Task: estimate the r²SCAN result for TaTi5 [P6/mmm].
Answer: cell volume V 103.4 Å³ and number of formula units Z 1

Q: What does HSE03 give for MgZrPd2 intermetallic [Fm-3m, #225]?
A: The cell volume V (Z = 4) is 277.3 Å³.

Task: estimate the LDA result for LaNi2P2 [I4/mmm].
Answer: cell volume V 146.5 Å³, number of atoms in the cell 10 and volume per atom 14.65 Å³

Q: What does r²SCAN give for sodium pentafluoroantimonate(III) [P1, #1]?
A: The cell volume V (Z = 1) is 120.6 Å³ and the volume per atom is 15.07 Å³.

Task: estimate the MS-B86bl result for HfTaAl4 intermetallic [F-43m, #216].
Answer: cell volume V 394.7 Å³ and number of atoms in the cell 24

Q: What does HSE12 give for Y2PdMn3Ga4 [P-4m2]?
A: The cell volume V is 194.6 Å³ and the number of formula units Z is 1.

Q: What does r²SCAN give for Ti2Ru intermetallic [I4/mmm, #139]?
A: The cell volume V is 91.03 Å³, the number of formula units Z is 2 and the volume per atom is 15.17 Å³.

Q: What does PBE give for ZrPdIn [P-62c]?
A: The cell volume V is 355.3 Å³, the number of atoms in the cell is 18 and the volume per atom is 19.74 Å³.

Task: estimate the HSE06 result for La7BiTi8Sb8O48 [P312].
Answer: cell volume V 970.6 Å³ and number of atoms in the cell 72

Task: estimate the r²SCAN result for LaPdSi2 (lanthanum palladium silicide) [Cmcm, #63].
Answer: cell volume V (16 atoms) 315.1 Å³ and volume per atom 19.69 Å³

Q: What does r²SCAN give for Li2B2ZrO6 [R-3m, #166]?
A: The cell volume V (hexagonal axes, 33 atoms) is 366.8 Å³.

Q: What does r²SCAN give for CuHg2GaTe4 (copper mercury gallium telluride) [I-4, #82]?
A: The cell volume V (Z = 2) is 497.7 Å³ and the volume per atom is 31.11 Å³.

Q: What does PBE give for Zn3STe2 [P3m1, #156]?
A: The cell volume V (Z = 1) is 156.8 Å³ and the volume per atom is 26.13 Å³.

Q: What does r²SCAN+rVV10 give for gallium(I) selenide [P-3m1, #164]?
A: The cell volume V is 61.11 Å³, the number of formula units Z is 1 and the volume per atom is 20.37 Å³.

Task: estimate the r²SCAN+rVV10 result for Ir3Pt2P2 (iridium platinum phosphide) [Cmcm, #63].
Answer: cell volume V 405.7 Å³ and number of formula units Z 4

Task: estimate the r²SCAN result for MnRh2Cu6 [C2/m].
Answer: cell volume V (18 atoms) 221.7 Å³